First-principles data

Calculations on SnGe2Si5 in Pmm2 with PBE0 yield a calculated Eg of 1.52 eV.